First-principles data

compound	space group	method	result
arsenic dioxide (AsO₂)	Pmna	r²SCAN+rVV10	unit cell volume 155.2 Å³; number of atoms in the cell 12
AlTaO4	F-43m	PBE0-1/3	conventional cell volume 560.3 Å³; number of atoms in the cell 24
C₇Sn	P3m1	r2SCAN	unit cell volume 63.04 Å³; number of atoms in the cell 8
Ti2ZnN	P63/mmc	PBEsol	cell volume (8 atoms) 102.0 Å³
cesium silver fluoride (CsAg₂F₆)	I422	r2SCAN	unit cell volume 321.3 Å³; number of atoms in the cell 18; volume per atom 17.85 Å³
cubic calcium difluoride	-	PET-OMat-S+D3(BJ) (machine-learned potential)	unit cell volume 164.2 Å³; number of formula units Z 4
PbSnGePAs	P1	HSE06	volume of the conventional unit cell (5 atoms) 133.3 Å³
ZrSiC₂	R3m	r2SCAN	unit cell volume (hexagonal axes, Z = 12) 640.3 Å³